DFT results

Ru3V2Ca (P4/mmm, No. 123)
functional: r2SCAN
E above hull: 71 meV per atom
atomisation energy per atom: 5.23 eV/atom
DOS at E_F: 0.64 per eV per atom
γ_band: 9.00 mJ/(mol K²)
density: 7.99 g/cm^3